Task: estimate the r²SCAN result for Na2AgI4 (C2/m).
Answer: density 4.31 g/cc, energy relative to competing phases 48 meV per atom and cohesive energy 2.32 eV atom⁻¹

Q: What does GGA-PBEsol give for wurtzite CdTe?
A: The density is 5.821 g/cc, the mean NN distance is 2.811 Å, the lattice parameter a is 4.585 Å, the lattice constant c is 7.521 Å and the mean distance d_avg of the 4 nearest atoms from the Cd site is 2.812 Å.
Experiment gives it a density of 5.9 g/cm³ (wurtzite, 300 K) and a = 4.58, c = 7.5 Å (wurtzite).